Simulation summary

According to r²SCAN+rVV10, MnZrSnSe<sub>3</sub> in Cmcm has an energy above hull (E<sub>hull</sub>) of 190 meV per atom, a crystal binding energy relative to isolated atoms of 4.41 eV atom⁻¹, an electronic density of states at the Fermi level N(E<sub>F</sub>) of 0.22 per eV per atom, a bare linear specific-heat coefficient γ<sub>b</sub> of 3.12 mJ/(mol K²), a density of 6.15 g/cm^3 and a ΔH<sub>f</sub> (incl. SOC) of -0.902 eV atom⁻¹.
According to DFT-r2SCAN, Ba<sub>5</sub>Au<sub>3</sub> in P6<sub>3</sub>/mcm has an energy above hull (E<sub>hull</sub>) of 33 meV per atom, a crystal binding energy relative to isolated atoms of 3.15 eV atom⁻¹, an electronic density of states at the Fermi level N(E<sub>F</sub>) of 0.78 per eV per atom, a bare linear specific-heat coefficient γ<sub>b</sub> of 14.72 mJ/(mol K²), a density of 6.93 g/cm^3 and a ΔH<sub>f</sub> (incl. SOC) of -0.590 eV atom⁻¹.
At the DFT-r2SCAN level, Sc2MoRh9 in P4/mmm shows an energy above hull (E<sub>hull</sub>) of 15 meV per atom, a crystal binding energy relative to isolated atoms of 5.74 eV atom⁻¹, an electronic density of states at the Fermi level N(E<sub>F</sub>) of 0.89 per eV per atom, a bare linear specific-heat coefficient γ<sub>b</sub> of 25.2 mJ/(mol K²) and a density of 10.58 g/cm^3.
At the DFT-r2SCAN level, V2MoAl in P4/mmm shows an energy above hull (E<sub>hull</sub>) of 72 meV per atom, a crystal binding energy relative to isolated atoms of 4.85 eV atom⁻¹, an electronic density of states at the Fermi level N(E<sub>F</sub>) of 0.61 per eV per atom, a bare linear specific-heat coefficient γ<sub>b</sub> of 5.76 mJ/(mol K²) and a density of 6.42 g/cm^3.
At the DFT-r2SCAN level, Pd8AsP2 in Cm shows an energy above hull (E<sub>hull</sub>) of 44 meV per atom, a crystal binding energy relative to isolated atoms of 4.29 eV atom⁻¹, an electronic density of states at the Fermi level N(E<sub>F</sub>) of 0.38 per eV per atom, a bare linear specific-heat coefficient γ<sub>b</sub> of 9.9 mJ/(mol K²) and a density of 9.93 g/cm^3.
According to r²SCAN+rVV10, YbSiCl in P-3m1 has an energy above hull (E<sub>hull</sub>) of 58 meV per atom, a crystal binding energy relative to isolated atoms of 4.38 eV atom⁻¹, an electronic density of states at the Fermi level N(E<sub>F</sub>) of 0.38 per eV per atom, a bare linear specific-heat coefficient γ<sub>b</sub> of 2.70 mJ/(mol K²), a density of 5.76 g/cm^3 and a ΔH<sub>f</sub> (incl. SOC) of -1.586 eV atom⁻¹.
At the r²SCAN+U+rVV10 level, RbCoFe<sub>2</sub>Cl<sub>8</sub> in P-1 shows an energy above hull (E<sub>hull</sub>) of 86 meV per atom, an electronic density of states at the Fermi level N(E<sub>F</sub>) of 0.62 per eV per atom, a bare linear specific-heat coefficient γ<sub>b</sub> of 17.5 mJ/(mol K²) and a density of 2.85 g/cm^3.
At the DFT-r2SCAN level, Ni<sub>2</sub>Rh<sub>9</sub>Pt in P4/mmm shows an energy above hull (E<sub>hull</sub>) of 41 meV per atom, a crystal binding energy relative to isolated atoms of 5.31 eV atom⁻¹, an electronic density of states at the Fermi level N(E<sub>F</sub>) of 1.11 per eV per atom, a bare linear specific-heat coefficient γ<sub>b</sub> of 31.3 mJ/(mol K²), a density of 12.71 g/cm^3 and a ΔH<sub>f</sub> (incl. SOC) of 0.014 eV atom⁻¹.
At the DFT-r2SCAN level, Ba2MgAg2 in C2/m shows an energy above hull (E<sub>hull</sub>) of 18 meV per atom, a crystal binding energy relative to isolated atoms of 2.52 eV atom⁻¹, an electronic density of states at the Fermi level N(E<sub>F</sub>) of 0.65 per eV per atom, a bare linear specific-heat coefficient γ<sub>b</sub> of 7.65 mJ/(mol K²) and a density of 5.10 g/cm^3.
At the DFT-r2SCAN level, Ba<sub>2</sub>Ag<sub>3</sub>Zn<sub>2</sub> in Cmcm shows an energy above hull (E<sub>hull</sub>) of 64 meV per atom, a crystal binding energy relative to isolated atoms of 2.45 eV atom⁻¹, an electronic density of states at the Fermi level N(E<sub>F</sub>) of 0.55 per eV per atom, a bare linear specific-heat coefficient γ<sub>b</sub> of 9.03 mJ/(mol K²) and a density of 6.51 g/cm^3.
At the DFT-r2SCAN level, Zr<sub>5</sub>Bi<sub>3</sub>N in P6<sub>3</sub>/mcm shows an energy above hull (E<sub>hull</sub>) of 65 meV per atom, a crystal binding energy relative to isolated atoms of 5.19 eV atom⁻¹, an electronic density of states at the Fermi level N(E<sub>F</sub>) of 0.68 per eV per atom, a bare linear specific-heat coefficient γ<sub>b</sub> of 14.40 mJ/(mol K²), a density of 9.66 g/cm^3 and a ΔH<sub>f</sub> (incl. SOC) of -0.699 eV atom⁻¹.
According to DFT-r2SCAN, MgMnRh<sub>4</sub>Al<sub>2</sub> in P4/mmm has an energy above hull (E<sub>hull</sub>) of 0.0 meV per atom, a crystal binding energy relative to isolated atoms of 5.11 eV atom⁻¹, an electronic density of states at the Fermi level N(E<sub>F</sub>) of 0.40 per eV per atom, a bare linear specific-heat coefficient γ<sub>b</sub> of 7.60 mJ/(mol K²) and a density of 8.28 g/cm^3.
According to r²SCAN+rVV10, Bi<sub>3</sub>TeS<sub>2</sub> in P-3m1 has an energy above hull (E<sub>hull</sub>) of 36 meV per atom, a crystal binding energy relative to isolated atoms of 3.01 eV atom⁻¹, an electronic density of states at the Fermi level N(E<sub>F</sub>) of 0.04 per eV per atom, a bare linear specific-heat coefficient γ<sub>b</sub> of 0.60 mJ/(mol K²), a density of 7.54 g/cm^3 and a ΔH<sub>f</sub> (incl. SOC) of -0.214 eV atom⁻¹.
According to DFT-r2SCAN, ScNbGaC in P-6m2 has an energy above hull (E<sub>hull</sub>) of 41 meV per atom, a crystal binding energy relative to isolated atoms of 5.90 eV atom⁻¹, an electronic density of states at the Fermi level N(E<sub>F</sub>) of 0.32 per eV per atom, a bare linear specific-heat coefficient γ<sub>b</sub> of 2.96 mJ/(mol K²) and a density of 5.90 g/cm^3.
At the DFT-r2SCAN level, Sr<sub>2</sub>Rh<sub>2</sub>Ga in Immm shows an energy above hull (E<sub>hull</sub>) of 8 meV per atom, a crystal binding energy relative to isolated atoms of 3.98 eV atom⁻¹, an electronic density of states at the Fermi level N(E<sub>F</sub>) of 0.48 per eV per atom, a bare linear specific-heat coefficient γ<sub>b</sub> of 5.70 mJ/(mol K²) and a density of 6.54 g/cm^3.
According to DFT-r2SCAN, Y2Mg3Au4 in P-3m1 has an energy above hull (E<sub>hull</sub>) of 57 meV per atom, a crystal binding energy relative to isolated atoms of 3.70 eV atom⁻¹, an electronic density of states at the Fermi level N(E<sub>F</sub>) of 0.52 per eV per atom, a bare linear specific-heat coefficient γ<sub>b</sub> of 11.16 mJ/(mol K²), a density of 9.12 g/cm^3 and a ΔH<sub>f</sub> (incl. SOC) of -0.715 eV atom⁻¹.
According to DFT-r2SCAN, HfMnRu<sub>2</sub> in P4/mmm has an energy above hull (E<sub>hull</sub>) of 16 meV per atom, a crystal binding energy relative to isolated atoms of 6.02 eV atom⁻¹, an electronic density of states at the Fermi level N(E<sub>F</sub>) of 0.45 per eV per atom, a bare linear specific-heat coefficient γ<sub>b</sub> of 4.24 mJ/(mol K²), a density of 11.87 g/cm^3 and a ΔH<sub>f</sub> (incl. SOC) of -0.481 eV atom⁻¹.
According to DFT-r2SCAN, La<sub>3</sub>Co<sub>2</sub>Cu in P2<sub>1</sub>/c has an energy above hull (E<sub>hull</sub>) of 95 meV per atom, a crystal binding energy relative to isolated atoms of 4.20 eV atom⁻¹, an electronic density of states at the Fermi level N(E<sub>F</sub>) of 0.63 per eV per atom, a bare linear specific-heat coefficient γ<sub>b</sub> of 8.88 mJ/(mol K²) and a density of 7.18 g/cm^3.
According to DFT-r2SCAN, ordered V<sub>2</sub>W<sub>2.5</sub>Mo<sub>0.5</sub> in P4/mmm has an energy above hull (E<sub>hull</sub>) of 19 meV per atom, a crystal binding energy relative to isolated atoms of 6.50 eV atom⁻¹, an electronic density of states at the Fermi level N(E<sub>F</sub>) of 0.59 per eV per atom, a bare linear specific-heat coefficient γ<sub>b</sub> of 6.95 mJ/(mol K²), a density of 13.78 g/cm^3 and a ΔH<sub>f</sub> (incl. SOC) of -0.073 eV atom⁻¹.
At the DFT-r2SCAN level, YHfNi in P4/nmm shows an energy above hull (E<sub>hull</sub>) of 18 meV per atom, a crystal binding energy relative to isolated atoms of 5.36 eV atom⁻¹, an electronic density of states at the Fermi level N(E<sub>F</sub>) of 0.97 per eV per atom, a bare linear specific-heat coefficient γ<sub>b</sub> of 6.87 mJ/(mol K²), a density of 8.40 g/cm^3 and a ΔH<sub>f</sub> (incl. SOC) of -0.321 eV atom⁻¹.
According to DFT-r2SCAN, LaCo<sub>2</sub>Ga<sub>2</sub> in P4/nmm has an energy above hull (E<sub>hull</sub>) of 199 meV per atom, a crystal binding energy relative to isolated atoms of 4.10 eV atom⁻¹, an electronic density of states at the Fermi level N(E<sub>F</sub>) of 0.59 per eV per atom, a bare linear specific-heat coefficient γ<sub>b</sub> of 6.95 mJ/(mol K²) and a density of 7.35 g/cm^3.
At the DFT-r2SCAN level, BaPtAgIn in R3m shows an energy above hull (E<sub>hull</sub>) of 55 meV per atom, a crystal binding energy relative to isolated atoms of 3.82 eV atom⁻¹, an electronic density of states at the Fermi level N(E<sub>F</sub>) of 0.51 per eV per atom, a bare linear specific-heat coefficient γ<sub>b</sub> of 4.80 mJ/(mol K²), a density of 8.50 g/cm^3 and a ΔH<sub>f</sub> (incl. SOC) of -0.558 eV atom⁻¹.
According to DFT-r2SCAN, VFe4Ge in C2/m has an energy above hull (E<sub>hull</sub>) of 82 meV per atom, a crystal binding energy relative to isolated atoms of 4.60 eV atom⁻¹, an electronic density of states at the Fermi level N(E<sub>F</sub>) of 0.62 per eV per atom, a bare linear specific-heat coefficient γ<sub>b</sub> of 8.76 mJ/(mol K²) and a density of 7.83 g/cm^3.
At the DFT-r2SCAN level, La<sub>3</sub>Mg<sub>4</sub>Cu<sub>4</sub> in Immm shows an energy above hull (E<sub>hull</sub>) of 50 meV per atom, a crystal binding energy relative to isolated atoms of 3.24 eV atom⁻¹, an electronic density of states at the Fermi level N(E<sub>F</sub>) of 0.73 per eV per atom, a bare linear specific-heat coefficient γ<sub>b</sub> of 18.9 mJ/(mol K²) and a density of 5.13 g/cm^3.